Simulation summary

- Sr4AlNbO8 (P21/c, #14), N_{O} center, reduced coordinates (0.05, 0.71, 0.87), position 4e: hybrid DFT (HSE06) (remark: further charges may be stable) trap depth E_c − E_t (2+/3+) 4.36 eV, trap level E_t − E_v (+/2+) 1.66 eV, trap depth E_c − E_t (+/2+) 2.95 eV, trap level E_t − E_v (-/+) 1.80 eV, trap depth E_c − E_t (-/+) 2.81 eV
- Zr2Mo2C3 (R-3m, #166): DFT (r2SCAN) atomic volume 13 Å³/atom
- Y3Cu2Zn (P4/mmm, #123): DFT (r2SCAN) E_form -0.3 eV atom⁻¹
- CaLu2O4 (Fd-3m, #227): DFT (r2SCAN) strongest IR peak position 279 cm⁻¹, I_IR of the strongest band 3307 km/mol, total integrated IR intensity 4996 km/mol, highest polar LO phonon frequency 578 cm⁻¹
- LaAgZn (C2/m, #12): DFT (r2SCAN) absorption cross section per particle volume (C_abs/V) for a small sphere immersed in water, 400 to 700 nm 28 μm²/μm³, absorption cross section per particle volume (C_abs/V) for a small sphere immersed in water, 700 to 1350 nm 4.6 μm²/μm³
- Na2CdPd2O6 (C2/m, #12): hybrid DFT (HSE06) calculated smallest direct gap 2.74 eV, calculated band-gap energy (incl. SOC) 2.64 eV
- C40 TaSi2 (P6422), (10-10) surface: DFT (r2SCAN) work function φ 4.0 eV; vs experiment: TaSi2 (P6222): work function = 4.71 eV (298 K)
- Li2BaNpF8 (C2): DFT (r2SCAN) separation of the two highest valence bands in the VBM spin channel 0.14 eV, energy separation between the spin-up and spin-down valence-band maxima 2.62 eV
- Mg4IrPt2 (R-3m, #166), Mössbauer hyperfine parameters of 193Ir: DFT (r2SCAN) δ_IS (Ir, rel. to Ir metal) -0.33 mm/s
- K3RbSnGeAs4 (P1, #1): DFT-PBEsol (remark: doubtful) ε_∞ (isotropic average) 7.140, mean long-wavelength refractive index 2.672
- BaCo2Sb2 (I4/mmm): hybrid DFT (HSE06) (remark: doubtful: it relaxed to a cell whose proportions differ from the given one's by over 8%) calculated energy band gap 0.0 eV
- ZnGa4 (P-421c): DFT (r2SCAN) interband ε_2 at 0.5 eV 223, interband ε_2 at 0.75 eV 150, interband ε_2 at 1 eV 98, interband ε_2 at 1.25 eV 55, interband ε_2 at 1.5 eV 39, interband ε_2 at 2 eV 24